CrIrCoSn (#216); SevenNet-0 (machine-learned potential); unit cell volume (16 atoms) 238.0 Å³
Rb2K4O (P-6m2); r2SCAN; volume of the unit cell (Z = 3) 1430 Å³; volume per atom 68.11 Å³
CdMn4P4S (I4/mmm); MACE-MPA-0 (machine-learned potential); unit cell volume 357.0 Å³; number of atoms in the cell 20
orthorhombic FeSe2; LDA; unit cell volume (Z = 2) 95.66 Å³
GaBNAs (#187); LDA; unit cell volume (4 atoms) 66.04 Å³
Fe4TeS7 (#146); PET-OMat-S (machine-learned potential); cell volume (hexagonal axes) 506.0 Å³; number of formula units Z 3
BaMgTe2 (#123); PBEsol; cell volume (Z = 1) 141.4 Å³
RbSb2Se4 (#2); r2SCAN; cell volume V (Z = 2) 443.0 Å³; volume per atom 31.64 Å³
magnesite (MgCO3); PBEsol; cell volume V (hexagonal axes) 278.5 Å³; number of formula units Z 6; volume per atom 9.284 Å³
In2Si2O7 (#12); SevenNet-l3i5 (machine-learned potential); conventional cell volume (Z = 2) 273.1 Å³; volume per atom 12.41 Å³
Na2OsCl6 (#148); r2SCAN+rVV10; conventional cell volume (hexagonal axes, 27 atoms) 634.0 Å³
YCu2Zn3 (#191); HISS; volume of the conventional unit cell 96.69 Å³; number of formula units Z 1; volume per atom 16.11 Å³